Computed values

Q: What does r2SCAN+rVV10 give for the (0001) surface of Bi8Te9 (R-3m) (ending in Te over Bi, Te, Bi, Te and Bi)?
A: The work function is 4.6 eV.

Q: What does r2SCAN give for the (010) facet of orthorhombic AgCa2Sr (Cmcm) (top layer Sr, then 2 Ca)?
A: The work function is 2.7 eV.

Task: estimate the PBEsol result for a slab model of the (100) surface of Mo2V5 (about 9 Å thick ({332} on the underlying cubic axes)).
Answer: work function 3.9 eV

Task: estimate the r2SCAN result for the (110) facet of tetragonal Al8Fe4La (I4/mmm) (top layer a half-occupied layer of LaFe2, then 2 Al).
Answer: work function 3.1 eV

Q: What does r2SCAN give for the (210) facet of cubic RuBaO3?
A: The work function is 3.1 eV.

Q: What does r2SCAN give for the (10-10) facet of trigonal In3Pt2 (P-3m1) (top layer In, then PtIn)?
A: The work function is 4.1 eV.

Task: estimate the r2SCAN result for the (0001) facet of rhombohedral Ni2SrSi (R-3m) (no spin).
Answer: work function 2.4 eV

Task: estimate the r2SCAN result for the (10-12) facet of hexagonal SnCdTb (P6_3/mmc).
Answer: work function 4.0 eV

Q: What does r2SCAN give for the (100) surface of HfTiV2O8 (Cmmm) (9.7 Å film)?
A: The work function is 6.3 eV.

Q: What does r2SCAN give for the (111) facet of B2 RuTi (top layer Ti, then Ru)?
A: The work function is 3.4 eV.

Q: What does r2SCAN give for the (001) surface of Fe4AlSi3 (P4/mmm) (ending in 2 Fe over 2 Si)?
A: The work function is 4.2 eV.

Q: What does r2SCAN give for the (110) facet of cubic GaCoV6 (Pm-3) (top layer a half-occupied layer of V, then 2 V and CoGa)?
A: The work function is 4.1 eV.

Q: What does PBEsol give for the (001) facet of monoclinic Sc14K4S21 (C2/m)?
A: The work function is 1.1 eV.

Task: estimate the r2SCAN result for the (001) surface of LuGa2 (Imma) (ending in Lu over 2 Ga).
Answer: work function 3.1 eV

Task: estimate the r2SCAN result for the (311) facet of cubic PtErSb (F-43m) (top layer Er, then Sb).
Answer: work function 2.9 eV

Task: estimate the r2SCAN result for the (103) facet of tetragonal AuPd3Mg2 (P4/mmm).
Answer: work function 4.3 eV

Q: What does r2SCAN give for the (101) facet of tetragonal ScAsS (P4/nmm)?
A: The work function is 5.2 eV.

Q: What does r2SCAN give for the (100) facet of orthorhombic Ga4Pt4La3 (Immm) (top layer Ga4Pt4La3, then Ga4Pt4La3)?
A: The work function is 3.7 eV.

Task: estimate the r2SCAN+rVV10 result for the (001) facet of tetragonal Sn3AuSe2 (I4/mmm) (top layer Se, then Sn).
Answer: work function 4.1 eV

Task: estimate the r2SCAN result for the (101) facet of tetragonal IrRh3Sr2Sb4 (P-4m2) (top layer RhSb, then RhSb and RhSb).
Answer: work function 4.7 eV

Q: What does r2SCAN+rVV10 give for the (113) facet of orthorhombic CuY2Ge3 (Fmmm)?
A: The work function is 4.2 eV.

Q: What does HSE06 give for the (110) facet of cubic GaCuNiRh (F-43m) (4.1 Å film) (remark: doubtful)?
A: The work function is 4.8 eV.

Q: What does r2SCAN give for the (20-1) facet of monoclinic Ir2Mn (Cm) (top layer Mn2Ir, then 3 Ir)?
A: The work function is 5.0 eV.

Q: What does r2SCAN give for the (101) facet of tetragonal TaScGe (P4/nmm) (top layer Ge, then Ta)?
A: The work function is 4.5 eV.